Simulation summary

crystal  space group  theory  result
NiHfSi  Pnma  r²SCAN  Si a-axis RMS displacement at 298 K 0.062 Å; root mean square displacement (RMSD) of Si along the crystallographic b axis at 298 K 0.059 Å; 298 K rms displacement ⟨u_c²⟩^(1/2) of silicon atoms 0.069 Å
CuMnCrS4  Imma  r²SCAN  Cu a-axis RMS displacement at 298 K 0.089 Å; root mean square displacement (RMSD) of Cu along the crystallographic b axis at 298 K 0.096 Å; 298 K rms displacement ⟨u_c²⟩^(1/2) of copper atoms 0.092 Å; Mn a-axis RMS displacement at 298 K 0.075 Å; root mean square displacement (RMSD) of Mn along the crystallographic b axis at 298 K 0.077 Å; 298 K rms displacement ⟨u_c²⟩^(1/2) of manganese atoms 0.074 Å
MgAgF6  P-1  r²SCAN  Ag a-axis RMS displacement at 298 K 0.084 Å; root mean square displacement (RMSD) of Ag along the crystallographic b axis at 298 K 0.086 Å; 298 K rms displacement ⟨u_c²⟩^(1/2) of silver atoms 0.082 Å; Mg a-axis RMS displacement at 298 K 0.098 Å; root mean square displacement (RMSD) of Mg along the crystallographic b axis at 298 K 0.102 Å; 298 K rms displacement ⟨u_c²⟩^(1/2) of magnesium atoms 0.095 Å
MgSrBaSbP  Cmc2_1  r2SCAN+rVV10  Ba a-axis RMS displacement at 298 K 0.101 Å; root mean square displacement (RMSD) of Ba along the crystallographic b axis at 298 K 0.108 Å; 298 K rms displacement ⟨u_c²⟩^(1/2) of barium atoms 0.123 Å; Sr a-axis RMS displacement at 298 K 0.095 Å; root mean square displacement (RMSD) of Sr along the crystallographic b axis at 298 K 0.117 Å; 298 K rms displacement ⟨u_c²⟩^(1/2) of strontium atoms 0.096 Å
NaI·2H2O  P-1  r2SCAN+rVV10  Na a-axis RMS displacement at 298 K 0.184 Å; root mean square displacement (RMSD) of Na along the crystallographic b axis at 298 K 0.189 Å; 298 K rms displacement ⟨u_c²⟩^(1/2) of sodium atoms 0.199 Å; O a-axis RMS displacement at 298 K 0.198 Å; root mean square displacement (RMSD) of O along the crystallographic b axis at 298 K 0.212 Å; 298 K rms displacement ⟨u_c²⟩^(1/2) of oxygen atoms 0.200 Å
Al4MnZnSe8  C2  r²SCAN  Zn a-axis RMS displacement at 298 K 0.115 Å; root mean square displacement (RMSD) of Zn along the crystallographic b axis at 298 K 0.120 Å; 298 K rms displacement ⟨u_c²⟩^(1/2) of zinc atoms 0.113 Å; Mn a-axis RMS displacement at 298 K 0.115 Å; root mean square displacement (RMSD) of Mn along the crystallographic b axis at 298 K 0.126 Å; 298 K rms displacement ⟨u_c²⟩^(1/2) of manganese atoms 0.113 Å
BaAuS6  P-1  r2SCAN+rVV10  Ba a-axis RMS displacement at 298 K 0.125 Å; root mean square displacement (RMSD) of Ba along the crystallographic b axis at 298 K 0.110 Å; 298 K rms displacement ⟨u_c²⟩^(1/2) of barium atoms 0.178 Å; Au a-axis RMS displacement at 298 K 0.093 Å; root mean square displacement (RMSD) of Au along the crystallographic b axis at 298 K 0.112 Å; 298 K rms displacement ⟨u_c²⟩^(1/2) of gold atoms 0.137 Å
KZnCO3F  P-6c2  r²SCAN  298 K rms displacement ⟨u_c²⟩^(1/2) of oxygen atoms 0.145 Å; O RMS displacement ⊥ c at 298 K 0.093 Å; 298 K rms displacement ⟨u_c²⟩^(1/2) of fluorine atoms 0.099 Å; F RMS displacement ⊥ c at 298 K 0.168 Å